Simulation summary

Compound & Space group & Method & Density of states at the Fermi energy [per eV per atom] \\
\hline
Cu3Au4Al2 & C2/m & DFT (r2SCAN) & 0.27 \\
Ca₃AgIn₂ & #65 & DFT (r2SCAN) & 0.52 \\
LaRh2B2 & Fddd & DFT (r2SCAN) & 0.38 \\
HfAg₅ & #12 & DFT (r2SCAN) & 0.46 \\
Am2O2Br & C2/m & DFT (r2SCAN) & 0.52 \\
Pd₅SnBi & #123 & DFT (r2SCAN) & 0.30 \\
Lu₂Au₂In & #127 & DFT (r2SCAN) & 0.47 \\
perovskite-type HoRh₃B & - & DFT (r2SCAN) & 0.62 \\
SrNiPtGa₂ & #129 & DFT (r2SCAN) & 0.50 \\
BaAu₄Al & #12 & DFT (r2SCAN) & 0.30 \\
SrRh2SnP & P4/nmm & DFT (r2SCAN) & 0.61 \\
La₆SbAs₃Te₂ & #12 & r2SCAN+rVV10 & 0.37 \\
Ba₃Ag₄Ga₄ & #71 & DFT (r2SCAN) & 0.65 \\
VRu₂Rh₅ & #42 & DFT (r2SCAN) & 1.06 \\
Zr2CSe & R-3m & DFT (r2SCAN) & 0.26 \\
ScNi₃Zn₂ & #191 & DFT (r2SCAN) & 0.58 \\
TaV₂W₂Si₁₀ & #139 & DFT (r2SCAN) & 0.25 \\
Y₃Pd₄Al₇ & #12 & DFT (r2SCAN) & 0.47 \\
Hf₂Co & #12 & DFT (r2SCAN) & 0.72 \\
Ti₅Ni₄In & #83 & DFT (r2SCAN) & 0.78 \\
LaRu₂SiAs & #107 & DFT (r2SCAN) & 0.45 \\
Ti₂₀Si₁₂C & #10 & DFT (r2SCAN) & 0.54 \\
BaCa & P4/nmm & DFT (r2SCAN) & 0.73 \\
Pr₆Fe₁₃Au & #140 & DFT (r2SCAN) & 0.84 \\